formula, space group, case, functional, remark, result
stannite-type Cu2MgSnS4, -, T/K = 300, r²SCAN, -, phonon thermal conductivity (κph) 5.8 W m⁻¹ K⁻¹; lattice thermal conductivity κ_pure of isotopically pure material 5.9 W m⁻¹ K⁻¹; κph with boundary scattering for 100 nm grains 2.6 W m⁻¹ K⁻¹; lattice contribution to the thermal diffusivity 3.2 mm²/s; constant-volume volumetric heat capacity ρc_v 1.82 MJ/(m³ K); heat-capacity-weighted mean anharmonic linewidth relative to frequency (%) 3.4
K4HgP2, R-3m, T/K = 300, r²SCAN+rVV10, -, "κL,a 1.5 W m⁻¹ K⁻¹; phonon thermal conductivity along b 1.5 W m⁻¹ K⁻¹; lattice part of the thermal conductivity along c 1.4 W m⁻¹ K⁻¹"
Zn3MnTe4, P-43m, T/K = 600, r²SCAN+rVV10, -, phonon thermal conductivity (κph) 5.1 W m⁻¹ K⁻¹; lattice thermal conductivity κ_pure of isotopically pure material 5.2 W m⁻¹ K⁻¹; κph with boundary scattering for 100 nm grains 2.7 W m⁻¹ K⁻¹; lattice contribution to the thermal diffusivity 3.6 mm²/s; constant-volume volumetric heat capacity ρc_v 1.42 MJ/(m³ K); heat-capacity-weighted mean anharmonic linewidth relative to frequency (%) 3.2
Cs2La2CeS6, C2/m, T/K = 300, r²SCAN+rVV10, -, phonon thermal conductivity (κph) 2.1 W m⁻¹ K⁻¹; lattice thermal conductivity κ_pure of isotopically pure material 2.1 W m⁻¹ K⁻¹; κph with boundary scattering for 100 nm grains 1.7 W m⁻¹ K⁻¹; lattice contribution to the thermal diffusivity 1.8 mm²/s; constant-volume volumetric heat capacity ρc_v 1.15 MJ/(m³ K); heat-capacity-weighted mean anharmonic linewidth relative to frequency (%) 1.7
ScNbO4, Pnc2, T/K = 600, r²SCAN, -, phonon thermal conductivity (κph) 4.0 W m⁻¹ K⁻¹; lattice thermal conductivity κ_pure of isotopically pure material 4.0 W m⁻¹ K⁻¹; κph with boundary scattering for 100 nm grains 3.3 W m⁻¹ K⁻¹; lattice contribution to the thermal diffusivity 1.2 mm²/s; constant-volume volumetric heat capacity ρc_v 3.27 MJ/(m³ K); heat-capacity-weighted mean anharmonic linewidth relative to frequency (%) 4.2
Ta2O5, Cmcm, at 600 K, r²SCAN, -, "κL,a 5.6 W m⁻¹ K⁻¹; phonon thermal conductivity along b 2.4 W m⁻¹ K⁻¹; lattice part of the thermal conductivity along c 2.4 W m⁻¹ K⁻¹"
SrBiO2Br, Cmcm, T/K = 300, r²SCAN, -, "κL,a 3.4 W m⁻¹ K⁻¹; phonon thermal conductivity along b 1.0 W m⁻¹ K⁻¹; lattice part of the thermal conductivity along c 5.6 W m⁻¹ K⁻¹"
CuBSe2, Pna21, T/K = 300, r²SCAN, -, "κL,a 6.7 W m⁻¹ K⁻¹; phonon thermal conductivity along b 6.3 W m⁻¹ K⁻¹; lattice part of the thermal conductivity along c 7.8 W m⁻¹ K⁻¹"
NaBS2O8, P2/c, at 300 K, r²SCAN, -, phonon thermal conductivity along b 0.87 W m⁻¹ K⁻¹
TiV2Se4, C2/m, T/K = 300, r²SCAN, -, phonon thermal conductivity (κph) 5.8 W m⁻¹ K⁻¹; lattice thermal conductivity κ_pure of isotopically pure material 5.9 W m⁻¹ K⁻¹; κph with boundary scattering for 100 nm grains 4.0 W m⁻¹ K⁻¹; lattice contribution to the thermal diffusivity 3.0 mm²/s; constant-volume volumetric heat capacity ρc_v 1.96 MJ/(m³ K); heat-capacity-weighted mean anharmonic linewidth relative to frequency (%) 1.1
Ba3TlBr, P21/m, T/K = 300, r²SCAN+rVV10, "metallic, and in good metals electrons carry most of the heat; the lattice part leaves out scattering by electrons, so may be too high", phonon thermal conductivity (κph) 0.50 W m⁻¹ K⁻¹; lattice thermal conductivity κ_pure of isotopically pure material 0.50 W m⁻¹ K⁻¹; κph with boundary scattering for 100 nm grains 0.43 W m⁻¹ K⁻¹; lattice contribution to the thermal diffusivity 0.53 mm²/s; constant-volume volumetric heat capacity ρc_v 0.94 MJ/(m³ K); heat-capacity-weighted mean anharmonic linewidth relative to frequency (%) 4.1
ordered Ba0.2Sr0.8S, Immm, T/K = 600, r²SCAN+rVV10, -, phonon thermal conductivity (κph) 3.2 W m⁻¹ K⁻¹; lattice thermal conductivity κ_pure of isotopically pure material 3.2 W m⁻¹ K⁻¹; κph with boundary scattering for 100 nm grains 2.1 W m⁻¹ K⁻¹; lattice contribution to the thermal diffusivity 2.2 mm²/s; constant-volume volumetric heat capacity ρc_v 1.44 MJ/(m³ K); heat-capacity-weighted mean anharmonic linewidth relative to frequency (%) 3.2
La4Zr3O12, P-1, at 600 K, r²SCAN, -, phonon thermal conductivity (κph) 2.5 W m⁻¹ K⁻¹; lattice thermal conductivity κ_pure of isotopically pure material 2.5 W m⁻¹ K⁻¹; κph with boundary scattering for 100 nm grains 2.1 W m⁻¹ K⁻¹; lattice contribution to the thermal diffusivity 0.97 mm²/s; constant-volume volumetric heat capacity ρc_v 2.61 MJ/(m³ K); heat-capacity-weighted mean anharmonic linewidth relative to frequency (%) 5.7
YAlS3, Pnma, T/K = 300, r²SCAN, -, "κL,a 2.5 W m⁻¹ K⁻¹; phonon thermal conductivity along b 2.4 W m⁻¹ K⁻¹; lattice part of the thermal conductivity along c 2.2 W m⁻¹ K⁻¹"
La2B8O15, P2/c, T/K = 600, r²SCAN, -, "κL,a 3.5 W m⁻¹ K⁻¹; phonon thermal conductivity along b 4.2 W m⁻¹ K⁻¹; lattice part of the thermal conductivity along c 4.3 W m⁻¹ K⁻¹"
Nb2Ru3Ge2, R3m, T/K = 600, r²SCAN, -, phonon thermal conductivity (κph) 6.6 W m⁻¹ K⁻¹; lattice thermal conductivity κ_pure of isotopically pure material 6.8 W m⁻¹ K⁻¹; κph with boundary scattering for 100 nm grains 5.2 W m⁻¹ K⁻¹; lattice contribution to the thermal diffusivity 2.6 mm²/s; constant-volume volumetric heat capacity ρc_v 2.57 MJ/(m³ K); heat-capacity-weighted mean anharmonic linewidth relative to frequency (%) 1.0
NaHoS2, R-3m, T/K = 300, r²SCAN, -, phonon thermal conductivity (κph) 4.3 W m⁻¹ K⁻¹; lattice thermal conductivity κ_pure of isotopically pure material 4.3 W m⁻¹ K⁻¹; κph with boundary scattering for 100 nm grains 3.1 W m⁻¹ K⁻¹; lattice contribution to the thermal diffusivity 2.5 mm²/s; constant-volume volumetric heat capacity ρc_v 1.73 MJ/(m³ K); heat-capacity-weighted mean anharmonic linewidth relative to frequency (%) 2.0
Sr4AlRuO8, Cmmm, T/K = 600, r²SCAN, -, phonon thermal conductivity (κph) 3.5 W m⁻¹ K⁻¹; lattice thermal conductivity κ_pure of isotopically pure material 3.5 W m⁻¹ K⁻¹; κph with boundary scattering for 100 nm grains 2.9 W m⁻¹ K⁻¹; lattice contribution to the thermal diffusivity 1.2 mm²/s; constant-volume volumetric heat capacity ρc_v 2.95 MJ/(m³ K); heat-capacity-weighted mean anharmonic linewidth relative to frequency (%) 4.6
Mg3NiO4, Cmmm, T/K = 600, r²SCAN+U, -, phonon thermal conductivity (κph) 15 W m⁻¹ K⁻¹; lattice thermal conductivity κ_pure of isotopically pure material 15 W m⁻¹ K⁻¹; κph with boundary scattering for 100 nm grains 9.0 W m⁻¹ K⁻¹; lattice contribution to the thermal diffusivity 3.5 mm²/s; constant-volume volumetric heat capacity ρc_v 4.16 MJ/(m³ K); heat-capacity-weighted mean anharmonic linewidth relative to frequency (%) 2.3
Ba2CaGa2P4, C2/m, T/K = 600, r²SCAN+rVV10, -, "κL,a 1.1 W m⁻¹ K⁻¹; phonon thermal conductivity along b 2.2 W m⁻¹ K⁻¹; lattice part of the thermal conductivity along c 1.1 W m⁻¹ K⁻¹"
Tm2OS2, P21/c, T/K = 300, r²SCAN, -, phonon thermal conductivity (κph) 3.8 W m⁻¹ K⁻¹; lattice thermal conductivity κ_pure of isotopically pure material 3.8 W m⁻¹ K⁻¹; κph with boundary scattering for 100 nm grains 2.5 W m⁻¹ K⁻¹; lattice contribution to the thermal diffusivity 1.9 mm²/s; constant-volume volumetric heat capacity ρc_v 1.99 MJ/(m³ K); heat-capacity-weighted mean anharmonic linewidth relative to frequency (%) 1.6
BaGe2As2, P42mc, T/K = 600, r²SCAN+rVV10, -, phonon thermal conductivity (κph) 0.90 W m⁻¹ K⁻¹; lattice thermal conductivity κ_pure of isotopically pure material 0.90 W m⁻¹ K⁻¹; κph with boundary scattering for 100 nm grains 0.66 W m⁻¹ K⁻¹; lattice contribution to the thermal diffusivity 0.58 mm²/s; constant-volume volumetric heat capacity ρc_v 1.54 MJ/(m³ K); heat-capacity-weighted mean anharmonic linewidth relative to frequency (%) 3.3
Co2GeO4, R-3m, at 300 K, r²SCAN+U, -, phonon thermal conductivity (κph) 23 W m⁻¹ K⁻¹; lattice thermal conductivity κ_pure of isotopically pure material 23 W m⁻¹ K⁻¹; κph with boundary scattering for 100 nm grains 11 W m⁻¹ K⁻¹; lattice contribution to the thermal diffusivity 7.4 mm²/s; constant-volume volumetric heat capacity ρc_v 3.05 MJ/(m³ K); heat-capacity-weighted mean anharmonic linewidth relative to frequency (%) 1.4
NaGeNbO5, P21/c, T/K = 300, r²SCAN, -, phonon thermal conductivity (κph) 2.2 W m⁻¹ K⁻¹; lattice thermal conductivity κ_pure of isotopically pure material 2.2 W m⁻¹ K⁻¹; κph with boundary scattering for 100 nm grains 1.9 W m⁻¹ K⁻¹; lattice contribution to the thermal diffusivity 0.90 mm²/s; constant-volume volumetric heat capacity ρc_v 2.42 MJ/(m³ K); heat-capacity-weighted mean anharmonic linewidth relative to frequency (%) 3.4